DFT results

When a neutral vacant P site (next to 1 Al and 3 Ga) in trigonal Al2GaP3 (space group P3m1) (supercell size: 24 atoms) is calculated with GGA-PBEsol (remark: doubtful: the moment doesn't fit the electron count, so bands are partly filled on this k-mesh), the total spin magnetic moment of the cell is 0.554 μB and the largest local magnetic moment (spin contribution) is 0.049 μB.